Simulation summary

When TaMo (Fd-3m, cubic) (cell parameters taken from WMo) is calculated with r²SCAN+SOC, the density of electronic states g(E) within roughly 0.2 eV on either side of the Fermi level is 0.644 states/eV per atom.
When Mn3FeRh2 (P4/mmm, tetragonal) is calculated with OFR2, the cell volume per atom is 12.7 Å³/atom.